Calculated properties

DFT-HSE06 gives CdBe2HgSe4 (I-42m, #121) a unit cell volume (16 atoms) of 360.0 Å³ and a volume per atom of 22.50 Å³. DFT-r2SCAN gives ZnSiPSb (Cc) a cell volume V of 364.4 Å³, a number of formula units Z of 4 and a volume per atom of 22.77 Å³. PET-MAD-S 1.6 (machine-learned potential) predicts that InGa2AlP4 (P-42m, #111) has a conventional cell volume of 172.8 Å³ and a number of formula units Z of 1. DFT-PBE gives HfTiGeSi3 (C2, #5) a unit cell volume of 188.6 Å³ and a number of formula units Z of 2. DFT-HSE06 gives SrO3 (P-42_1m, #113) a cell volume of 100.4 Å³ and a number of atoms in the cell of 8. r2SCAN+rVV10 gives NaTlTe (P4/nmm, #129) a unit-cell volume (Z = 2) of 190.4 Å³. DFT-r2SCAN gives Ag3Cu4 (Cm, #8) a unit-cell volume (Z = 2) of 196.1 Å³. DFT (LDA) predicts that Zn3CdO4 (Pm-3m, #221) has a unit cell volume of 82.37 Å³ and a number of atoms in the cell of 8. MACE-MPA-0 (machine-learned potential) gives Sc2TiCo3 (P2/m, #10) a cell volume of 87.09 Å³, a number of formula units Z of 1 and a volume per atom of 14.51 Å³. DFT-r2SCAN predicts that PbCl2-type BaCl2 has a volume of the unit cell (Z = 4) of 355.7 Å³. optB88-vdW gives ZrTa3Al2C2 (P3m1) a cell volume of 120.4 Å³ and a number of atoms in the cell of 8. PBEsol+U gives MgZnPbMnO6 (R3) a cell volume V (hexagonal axes, 30 atoms) of 327.6 Å³ and a volume per atom of 10.92 Å³. r2SCAN+rVV10 gives C35H30BrFN4O4 (P1, #1) a cell volume V of 759.0 Å³ and a number of formula units Z of 1. DFT-r2SCAN gives 1T-ZrS2 a volume of the unit cell (3 atoms) of 71.97 Å³ and a volume per atom of 23.99 Å³. DFT-r2SCAN gives Mg5HfPd4 (P4/mmm, #123) a unit-cell volume (10 atoms) of 169.2 Å³ and a volume per atom of 16.92 Å³. DFT-r2SCAN predicts that zinc-blende ZnPo has a unit-cell volume (Z = 4) of 253.2 Å³. PBE0 gives LaInOSe2 (Aem2, #39) a unit cell volume of 462.4 Å³ and a number of atoms in the cell of 20. DFT (LDA) gives GaS (R-3m) a cell volume (hexagonal axes, Z = 6) of 250.5 Å³ and a volume per atom of 20.88 Å³. DFT-PBEsol predicts that K3As (Fm-3m, #225) has a volume of the conventional unit cell of 518.3 Å³, a number of atoms in the cell of 16 and a volume per atom of 32.39 Å³. rVV10 gives SbSeCl (C2/m, #12) a unit-cell volume of 345.1 Å³ and a number of atoms in the cell of 12. rev-vdW-DF2 gives BP (P6_3/mmc, #194) a unit-cell volume (Z = 2) of 63.37 Å³ and a volume per atom of 15.84 Å³. DFT-r2SCAN gives Zr6FeTe2 (P-62m, #189) a unit cell volume of 192.2 Å³ and a number of atoms in the cell of 9. DFT (LDA) gives Li6PO5I (F-43m, #216) a volume of the conventional unit cell (52 atoms) of 561.7 Å³. DFT-r2SCAN gives Sb2SiO5 (P2_1/c, #14) a unit-cell volume (32 atoms) of 521.3 Å³.